Zr3Zn3Al (Imm2) was studied in r²SCAN, where its E_hull equals 56 meV atom⁻¹, its energy of cohesion equals 3.94 eV per atom, its electronic DOS g(EF) equals 0.69 per eV per atom, its bare electronic specific heat coefficient γ equals 11.34 mJ/(mol K²) and its crystal density equals 6.45 g/cm³.